Simulation summary

Calculations on monolayer PtSe2 on NbC(100) with r2SCAN+rVV10 yield an unrelaxed W_sep of 1.007 J/m2, a monolayer–substrate separation of 2.771 Å, a WF of the contact of 3.700 eV and an E_vac(with sheet) − E_vac(without sheet) of 0.936 eV. Calculations on the 1L-SnSe/TiTe2 interface with r2SCAN+rVV10 yield an unrelaxed W_sep of 0.346 J/m2, a monolayer–substrate separation of 3.37 Å, a WF of the contact of 5.03 eV and an E_vac(with sheet) − E_vac(without sheet) of -0.318 eV. With r2SCAN+rVV10, we obtain for the 1L-α-In2Se3 (octahedral In down)/Sb(01-12) interface an unrelaxed W_sep of 0.357 J/m2, a monolayer–substrate separation of 3.34 Å, a WF of the contact of 4.29 eV and an E_vac(with sheet) − E_vac(without sheet) of -0.463 eV. Calculations on monolayer Bi2Te3 on CuZn(110) with r2SCAN+rVV10 yield an unrelaxed W_sep of 0.785 J/m2, a monolayer–substrate separation of 2.495 Å, a WF of the contact of 4.830 eV and an E_vac(with sheet) − E_vac(without sheet) of -0.482 eV. With r2SCAN+rVV10, we obtain for the 1L-WSSe (Se side down)/VN(100) interface an unrelaxed W_sep of 0.535 J/m2, a monolayer–substrate separation of 3.078 Å, a WF of the contact of 3.780 eV and an E_vac(with sheet) − E_vac(without sheet) of 0.803 eV. Calculations on the 1L-PtSe2/AuAl2(111) interface with r2SCAN+rVV10 yield an unrelaxed W_sep of 0.916 J/m2, a monolayer–substrate separation of 2.345 Å and a WF of the contact of 4.504 eV. With r2SCAN+rVV10, we obtain for the 1L-WS2/Pd(100) interface an unrelaxed W_sep of 1.51 J/m2, a monolayer–substrate separation of 2.24 Å, a WF of the contact of 5.16 eV and an E_vac(with sheet) − E_vac(without sheet) of -0.280 eV. With r2SCAN+rVV10, we obtain for the 1L-MoS2/NbS2 interface an unrelaxed W_sep of 0.309 J/m2, a monolayer–substrate separation of 3.27 Å, a WF of the contact of 6.30 eV and an E_vac(with sheet) − E_vac(without sheet) of -0.347 eV. Calculations on monolayer ZrS2 on As(01-12) with r2SCAN+rVV10 yield an unrelaxed W_sep of 0.350 J/m2, a monolayer–substrate separation of 3.253 Å and a WF of the contact of 4.654 eV. With r2SCAN+rVV10, we obtain for the 1L-HfSe2/Ag(110) interface an unrelaxed W_sep of 0.792 J/m2, a monolayer–substrate separation of 2.42 Å, a WF of the contact of 4.17 eV and an E_vac(with sheet) − E_vac(without sheet) of 0.675 eV. Calculations on the 1L-PdS2/Ag(111) interface with r2SCAN+rVV10 yield an unrelaxed W_sep of 0.759 J/m2, a monolayer–substrate separation of 2.498 Å, a WF of the contact of 4.602 eV and an E_vac(with sheet) − E_vac(without sheet) of -0.149 eV. Calculations on monolayer GeSe on Ti(11-20) with r2SCAN+rVV10 (remark: the sheet didn't stay whole) yield an unrelaxed W_sep of 6.206 J/m2, a WF of the contact of 3.280 eV and an E_vac(with sheet) − E_vac(without sheet) of 1.457 eV. Calculations on the 1L-SnSe/Pt(100) interface with r2SCAN+rVV10 (remark: the sheet didn't stay whole) yield an unrelaxed W_sep of 2.722 J/m2, a monolayer–substrate separation of 2.105 Å, a WF of the contact of 5.807 eV and an E_vac(with sheet) − E_vac(without sheet) of -1.361 eV. With r2SCAN+rVV10, we obtain for monolayer ZrS2 on TaS2 an unrelaxed W_sep of 0.260 J/m2, a monolayer–substrate separation of 3.26 Å, a WF of the contact of 6.12 eV and an E_vac(with sheet) − E_vac(without sheet) of -0.0414 eV. With r2SCAN+rVV10, we obtain for the 1L-Bi2Te3/RhTe2 interface an unrelaxed W_sep of 0.320 J/m2, a monolayer–substrate separation of 3.27 Å and a WF of the contact of 5.20 eV. Calculations on the 1L-ZrNCl/Tl(0001) interface with r2SCAN+rVV10 yield an unrelaxed W_sep of 0.374 J/m2, a monolayer–substrate separation of 3.09 Å and a WF of the contact of 3.663 eV.